DFT results

r2SCAN+rVV10 predicts that GaNa3K6P4 [P63/mmc, hexagonal] has an electron eff. mass (ab plane) of 0.21 m_e and an electron m* (∥ c) of 0.56 m_e.
r2SCAN gives Sn3WNb12 [Pmmm, orthorhombic] a volume-normalized absorption cross section of a small nanosphere in water (400–700 nm) of 12 μm²/μm³ and a volume-normalized absorption cross section of a small nanosphere in water (700–1350 nm) of 3.5 μm²/μm³.